Computed values

AgBaP3O9 in P2_12_12_1, #19, H(i) center, optimal growth conditions for forming the defect by r2SCAN with HSE06 band edges => charge-state +1 formation energy (E_F at the VB maximum) -0.88 eV, charge-state -1 formation energy (E_F at the VB maximum) 5.31 eV
CuZn2InSe4 in I-42m, Mg on In's site, in the growth that favours it most by r2SCAN with HSE06 band edges (remark: further charges may be stable) => charge-state 0 formation energy (E_F at the VB maximum) 0.77 eV, charge-state -1 formation energy (E_F at the VB maximum) 0.97 eV
ZnBaPF in P4/nmm, #129, Er(Ba) center, optimal growth conditions for forming the defect by r2SCAN with HSE06 band edges (remark: further charges may be stable) => charge-state +1 formation energy (E_F at the VB maximum) -0.17 eV, charge-state 0 formation energy (E_F at the VB maximum) 1.04 eV
SrBa2SeO6 in Fm-3m, #225, Ho(Sr) center, optimal growth conditions for forming the defect by r2SCAN with HSE06 band edges => charge-state +1 formation energy (E_F at the VB maximum) -1.53 eV
ZnAl2S4 in Fd-3m, Zn on Al's site, in the growth that favours it most by r2SCAN with HSE06 band edges (remark: further charges may be stable) => charge-state 0 formation energy (E_F at the VB maximum) 1.69 eV, charge-state -1 formation energy (E_F at the VB maximum) 2.44 eV
Ba2PtZrO6 in Fm-3m, Pt on Zr's site, in the growth that favours it most by r2SCAN with HSE06 band edges (remark: further charges may be stable) => charge-state 0 formation energy (E_F at the VB maximum) 2.36 eV, charge-state -1 formation energy (E_F at the VB maximum) 4.34 eV, charge-state -2 formation energy (E_F at the VB maximum) 6.40 eV, charge-state -3 formation energy (E_F at the VB maximum) 9.11 eV
ordered CuGa0.5Al0.5Se2 in I-42m, #121, Cu(Ga) center, optimal growth conditions for forming the defect by r2SCAN with HSE06 band edges (remark: further charges may be stable) => charge-state -1 formation energy (E_F at the VB maximum) 0.78 eV, charge-state -2 formation energy (E_F at the VB maximum) 1.91 eV
zinc pyroarsenate in C2/c, #15, V(Zn) center, 8f site at (0.18, 0.31, 0.71), most favorable growth conditions for the defect by r2SCAN with HSE06 band edges => charge-state +1 formation energy (E_F at the VB maximum) 3.36 eV, charge-state -1 formation energy (E_F at the VB maximum) 5.46 eV, charge-state -2 formation energy (E_F at the VB maximum) 7.48 eV
Ca2Ba3Si2N6 in C2/c, #15, V(Si) center, optimal growth conditions for forming the defect by r2SCAN with HSE06 band edges => charge-state +4 formation energy (E_F at the VB maximum) 0.75 eV, charge-state +3 formation energy (E_F at the VB maximum) 1.50 eV, charge-state +2 formation energy (E_F at the VB maximum) 0.77 eV, charge-state +1 formation energy (E_F at the VB maximum) 2.29 eV, charge-state -1 formation energy (E_F at the VB maximum) 5.71 eV, charge-state -2 formation energy (E_F at the VB maximum) 7.84 eV
GaAl4P5 in Imm2, Mg on Ga's site, in the growth that favours it most by r2SCAN with HSE06 band edges (remark: further charges may be stable) => charge-state +1 formation energy (E_F at the VB maximum) 2.35 eV, charge-state 0 formation energy (E_F at the VB maximum) 1.54 eV, charge-state -1 formation energy (E_F at the VB maximum) 1.82 eV
CdAl4Sb4S in R3m, Sb on S's site, in the growth that favours it most by r2SCAN+rVV10 with HSE06 band edges => charge-state 0 formation energy (E_F at the VB maximum) 0.77 eV, charge-state -1 formation energy (E_F at the VB maximum) 0.82 eV
ordered In0.2Al0.8Sb in Imm2, #44, V(Sb) center, Wyckoff site 2b, x = 0, y = 0.5, z = 0.22, growth conditions minimizing the defect formation energy by r2SCAN+rVV10 with HSE06 band edges (remark: further charges may be stable) => charge-state +3 formation energy (E_F at the VB maximum) 2.79 eV, charge-state +2 formation energy (E_F at the VB maximum) 2.73 eV, charge-state +1 formation energy (E_F at the VB maximum) 1.89 eV, charge-state 0 formation energy (E_F at the VB maximum) 2.52 eV, charge-state -1 formation energy (E_F at the VB maximum) 3.02 eV, charge-state -2 formation energy (E_F at the VB maximum) 4.29 eV